Computed values

Al3Au (Pm-3m) / GGA-PBEsol / volume of the unit cell (4 atoms): 64.64 Å³